Crystal, Symmetry, Theory, Orientationally averaged effective hole mass (harmonic average) [m₀]
tetragonal InGa2Al2P5, I-4m2, r2SCAN meta-GGA, 0.299